Simulation summary

SrZrP2O8 [P-3m1] by HSE06+BSE => E_B of the lowest-lying direct exciton 1.125 eV, energy of the first bright exciton 4.760 eV, refractive index at λ = 589 nm from the Bethe–Salpeter equation 1.750